First-principles data

PET-OMAD, quasi-harmonic to first order, at constant pressure (on a structure that the potential relaxed and DFT didn't) gives Li4PtH2F2 (I4/mmm, tetragonal) a Cp at room temperature (MLIP) of 179.1 J/(mol K). a learned potential, quasi-harmonic to first order, at constant pressure, on a structure that the potential relaxed and DFT didn't gives ordered Mg0.5Zn0.5Ir (Fm-3m, cubic) a Cp at room temperature (MLIP) of 47.0 J/(mol K). a learned potential, quasi-harmonic to first order, at constant pressure, on a structure that the potential relaxed and DFT didn't gives BeB2C2 (Pmc21, orthorhombic) a Cp at room temperature (MLIP) of 56.0 J/(mol K). a learned potential, quasi-harmonic to first order, at constant pressure, on a structure that the potential relaxed and DFT didn't gives Zr3V2Sn3B (P63/mcm, hexagonal) a Cp at room temperature (MLIP) of 205.2 J/(mol K). a learned potential, quasi-harmonic to first order, at constant pressure, on a structure that the potential relaxed and DFT didn't gives NaBaLaCl6 (P3, trigonal) a Cp at room temperature (MLIP) of 222.3 J/(mol K). a learned potential, quasi-harmonic to first order, at constant pressure, on a structure that the potential relaxed and DFT didn't gives Ho2InGe2 (P4/mbm, tetragonal) a Cp at room temperature (MLIP) of 124.0 J/(mol K). PET-OMAD, quasi-harmonic to first order, at constant pressure (on a structure that the potential relaxed and DFT didn't) gives Ti6SbTe (Pm-3, cubic) a Cp at room temperature (MLIP) of 191.2 J/(mol K). a learned potential, quasi-harmonic to first order, at constant pressure, on a structure that the potential relaxed and DFT didn't gives NaCa3N (P63/mmc, hexagonal) a Cp at room temperature (MLIP) of 116.0 J/(mol K).